Computed values

According to rev-vdW-DF2, rhombohedral Ge2O3H2 (R-3, no. 148) has a unit cell volume (hexagonal axes, Z = 12) of 1137 Å³.
According to BEEF-vdW, Ta2V3Co (R-3m) has a unit cell volume (hexagonal axes) of 261.9 Å³, a number of atoms in the cell of 18 and a volume per atom of 14.55 Å³.
According to DFT (r2SCAN), D023 MnPd3 (I4/mmm) has a conventional cell volume (Z = 4) of 237.8 Å³.
At the SevenNet-l3i5 (machine-learned potential) level, tetragonal WNiSr2O6 (I4/m, no. 87) shows a volume of the unit cell of 256.0 Å³ and a number of atoms in the cell of 20.
At the MACE-MPA-0 (machine-learned potential) level, tetragonal Li3Sb (P4/mmm, no. 123) shows a volume of the conventional unit cell of 74.86 Å³, a number of formula units Z of 1 and a volume per atom of 18.72 Å³.
At the DFT (r2SCAN) level, rhombohedral Cu2YCaSrSi2S (R3m, no. 160) shows a unit cell volume (hexagonal axes) of 510.2 Å³ and a number of formula units Z of 3.
According to DFT (PBE), trigonal ZnMgO2 (P3m1, no. 156) has a unit cell volume of 49.11 Å³, a number of formula units Z of 1 and a volume per atom of 12.28 Å³.
At the LAK level, monoclinic ordered Sn0.25Si0.75O2 (C2/m, no. 12) shows a unit-cell volume (24 atoms) of 212.8 Å³.
At the DFT (r2SCAN) level, orthorhombic AgSc3N (Imma, no. 74) shows a cell volume of 343.0 Å³ and a number of atoms in the cell of 20.
At the DFT (r2SCAN) level, tetragonal Pd3Hf5 (P4/mmm, no. 123) shows a unit cell volume (Z = 1) of 152.6 Å³.
At the r2SCAN+rVV10 level, orthorhombic PtPdNa4Te4 (Pmc2_1, no. 26) shows a unit cell volume (Z = 2) of 535.6 Å³.
At the DFT (r2SCAN) level, cubic SnLa3C (Pm-3m, no. 221) shows a conventional cell volume of 142.4 Å³ and a number of formula units Z of 1.